First-principles data

Compound; Space group; Theory; Result
NbSe₂Br₂; P1̄, triclinic; r2SCAN+rVV10; exfoliation energy 15.0 meV/Å^2
platinum(II) sulfate; Ibam, orthorhombic; r2SCAN+rVV10; "exfoliation energy 19.5 meV/Å^2; exfoliation energy 58 meV atom⁻¹; IE (monolayer) 7.27 eV"
MoO2(TeO3); P21/c; r2SCAN+rVV10; "exfoliation energy 24.5 meV/Å^2; exfoliation energy 48 meV atom⁻¹; IE (monolayer) 7.76 eV"
MoFeTe₂; P3m1, trigonal; r2SCAN+rVV10; "exfoliation energy 24.0 meV/Å^2; exfoliation energy 80 meV atom⁻¹; work function difference ΔΦ between the two faces of the monolayer 0.10 eV"
zinc metaarsenite; P2₁/c, monoclinic; r2SCAN+rVV10; exfoliation energy 22.6 meV/Å^2
antimony telluride; P3̄m1, trigonal; r2SCAN+rVV10; "exfoliation energy 20.5 meV/Å^2; exfoliation energy per unit area without the van der Waals term 4.84 meV/Å^2"
NiSe₂Cl; C2/m, monoclinic; r2SCAN+rVV10; "exfoliation energy 26.6 meV/Å^2; exfoliation energy 88 meV atom⁻¹; IE (monolayer) 6.53 eV; monolayer EA 6.25 eV"
C₈H₆CdClN₃O₃S; P2₁, monoclinic; r2SCAN+rVV10; "exfoliation energy 29.9 meV/Å^2; exfoliation energy 57 meV atom⁻¹; IE (monolayer) 6.85 eV; monolayer EA 3.18 eV; monolayer thickness excluding van der Waals radii 8.17 angstrom"
TaTiSe₄; P2/m, monoclinic; r2SCAN+D4; exfoliation energy 18.0 meV/Å^2
Ir₂Se₂BrCl; Pmm2, orthorhombic; r2SCAN+rVV10; "exfoliation energy 18.9 meV/Å^2; exfoliation energy 56 meV atom⁻¹; work function difference ΔΦ between the two faces of the monolayer 0.37 eV; monolayer thickness excluding van der Waals radii 5.58 angstrom"
CuSr₂Si; R3m, rhombohedral; r2SCAN+rVV10; "exfoliation energy 53.1 meV/Å^2; exfoliation energy 204 meV atom⁻¹; density of states D(EF) of the free-standing layer 1.07 per eV per atom; monolayer work function 3.04 eV; net moment μ_net of the free-standing layer 0.68 μB per formula unit"
CaSHBr; P6₃mc, hexagonal; r2SCAN+rVV10; "exfoliation energy 15.1 meV/Å^2; exfoliation energy 61 meV atom⁻¹; work function difference ΔΦ between the two faces of the monolayer 1.87 eV; monolayer thickness excluding van der Waals radii 4.23 angstrom"
WB₂O₆; C2/m, monoclinic; r2SCAN+rVV10; "exfoliation energy 14.6 meV/Å^2; exfoliation energy 35 meV atom⁻¹; exfoliation energy E_exf referenced to a more stable stacking sequence 17.5 meV/Å^2; IE (monolayer) 7.34 eV"
In₃Te₄; R3̄m, rhombohedral; r2SCAN+rVV10; exfoliation energy 18.3 meV/Å^2
TaTeS; P2₁/m, monoclinic; r2SCAN+rVV10; "exfoliation energy 19.7 meV/Å^2; exfoliation energy 71 meV atom⁻¹; exfoliation energy E_exf referenced to a more stable stacking sequence 23.3 meV/Å^2; density of states D(EF) of the free-standing layer 0.35 per eV per atom; monolayer work function 4.69 eV"
AgC₅O₃NH₄S; C2, monoclinic; r2SCAN+rVV10; "exfoliation energy 28.8 meV/Å^2; exfoliation energy 89 meV atom⁻¹; IE (monolayer) 4.87 eV; monolayer EA 3.35 eV; monolayer thickness excluding van der Waals radii 3.84 angstrom"
MgPSe₂S; C2/m, monoclinic; r2SCAN+rVV10; "exfoliation energy 15.0 meV/Å^2; exfoliation energy 51 meV atom⁻¹; IE (monolayer) 6.39 eV; monolayer EA 3.71 eV; monolayer thickness excluding van der Waals radii 3.48 angstrom"
Sn₃As₂Te₂S₄; R3̄m, rhombohedral; r2SCAN+rVV10; "exfoliation energy 20.3 meV/Å^2; exfoliation energy 26 meV atom⁻¹; IE (monolayer) 4.31 eV"
Ba6Pd2Cu; C2/m; r2SCAN+rVV10; "exfoliation energy 32.4 meV/Å^2; exfoliation energy 199 meV atom⁻¹; density of states D(EF) of the free-standing layer 0.87 per eV per atom; monolayer work function 2.52 eV; net moment μ_net of the free-standing layer 0.80 μB per formula unit"
In₂Mg₂S₅; P3m1, trigonal; r2SCAN+rVV10; "exfoliation energy 39.5 meV/Å^2; exfoliation energy per unit area without the van der Waals term 25.3 meV/Å^2"
InSbTe2; P21/m; r2SCAN+rVV10; "exfoliation energy 29.8 meV/Å^2; exfoliation energy 74 meV atom⁻¹; density of states D(EF) of the free-standing layer 0.17 per eV per atom; VB–CB overlap (monolayer) 0.58 eV; monolayer work function 4.01 eV"
Cu₂LaSr; R3m, rhombohedral; r2SCAN+rVV10; "exfoliation energy 54.2 meV/Å^2; exfoliation energy 212 meV atom⁻¹; density of states D(EF) of the free-standing layer 0.79 per eV per atom; work function difference ΔΦ between the two faces of the monolayer 0.03 eV; monolayer thickness excluding van der Waals radii 3.77 angstrom"
ZrP₂O₆F₂; P3̄m1, trigonal; r2SCAN+rVV10; "exfoliation energy 17.2 meV/Å^2; exfoliation energy 40 meV atom⁻¹; IE (monolayer) 8.29 eV; monolayer EA 3.40 eV; monolayer thickness excluding van der Waals radii 6.28 angstrom"